First-principles data

According to r²SCAN, M′-neodymium tantalate has a Nd a-axis RMS displacement at 298 K of 0.062 Å, a root mean square displacement (RMSD) of Nd along the crystallographic b axis at 298 K of 0.063 Å, a u_rms of Nd along c at 298 K of 0.061 Å, a Ta a-axis RMS displacement at 298 K of 0.058 Å, a root mean square displacement (RMSD) of Ta along the crystallographic b axis at 298 K of 0.060 Å and a u_rms of Ta along c at 298 K of 0.053 Å.
According to r²SCAN, lithium niobate (LiNbO3) (Amm2, orthorhombic) has a conduction-band effective mass of 0.57 m_0.
According to r2SCAN+rVV10, PbRbSb (P6_3mc, hexagonal) has a me* in the ab plane of 0.25 m_0 and an effective mass of electrons along the crystallographic c axis of 0.80 m_0.
According to HSE06+SOC, electrons in moissanite-6H (silicon carbide) has a Seebeck coefficient at 600 K and a carrier concentration of 1e+18 cm⁻³ of -631 uV/K, a Seebeck coefficient at 600 K and a carrier concentration of 1e+19 cm⁻³ of -433 uV/K, a Seebeck coefficient at 600 K and a carrier concentration of 1e+20 cm⁻³ of -238 uV/K and a Seebeck coefficient at 600 K and a carrier concentration of 1e+21 cm⁻³ of -77 uV/K.
According to HSE06, the (10-10) InMgCa surface (P-62m, hexagonal) (13.8 Å slab) (remark: doubtful) has an electronic DOS in a window of about ±0.2 eV centered on the Fermi energy of 0.457 states/eV per atom.
At the r²SCAN level, Be2CdO3 (Pca2_1, orthorhombic) shows a V/N of 9.0 Å3/atom.
At the r²SCAN level, Pd3Sr4P (Pmm2, orthorhombic) shows a Pd–P nearest-neighbor distance of 2.46 Å, a closest Pd–Pd contact distance of 2.77 Å, a Sr–Pd nearest-neighbor distance of 2.99 Å and a Sr–P nearest-neighbor distance of 3.06 Å.
According to r2SCAN+rVV10, TlPbSbBr6 (P-31c) has a conduction-band effective mass of 0.60 m_0.
According to r²SCAN, PdIrGe2 (P2_1/m, monoclinic) has a maximum ρλ over the transport axes of 43.4 ×10⁻¹⁶ Ω m².
According to r2SCAN+rVV10, VNi2S3 (P2_1/m, monoclinic) has a logarithmic volume derivative of the magnetic moment of 3.63 and a bulk modulus (K) of 35.1 GPa.
According to r²SCAN, MnCu2Sb (P4/mmm, tetragonal) has an avg. Bader charge (Cu) of -0.13 e, an avg. Bader charge (Mn) of 0.67 e and an avg. Bader charge (Sb) of -0.41 e.
According to r2SCAN+rVV10, the (11-1) As4Se2S3 surface (C2/c, monoclinic) (outermost layer Se, subsurface As) has a calculated surface gap of 0.00 eV.
According to SevenNet-0 (machine-learned potential), RhSrGe2Si (I4mm, tetragonal) (remark: without LO-TO splitting) has a highest Γ-point phonon frequency of 337 cm⁻¹.
According to r²SCAN, Ga2ZnRuSc4 (R-3m, rhombohedral) has a size of the Zn NMR quadrupolar coupling CQ of 4.72 MHz, a frequency of the uppermost Zn NQR line of 1.42 MHz, a principal EFG component Vzz at the Ga site of 0.94 ×10²¹ V/m², a ηQ(Ga) of 0.00, a size of the Ga NMR quadrupolar coupling CQ of 3.89 MHz and a frequency of the uppermost Ga NQR line of 1.95 MHz.
According to r2SCAN+rVV10, GdNaSe2 (R-3m, rhombohedral) (for T = 600 K) has a median heat-carrier speed in the most thermally conductive direction of 1.4 km/s and a τ_median of heat carriers along the axis of largest κ of 5.5 ps.
At the r²SCAN level, the (100) IrSr2O5 surface (Pnma, orthorhombic) shows a surface energy γ of 0.82 J m-2.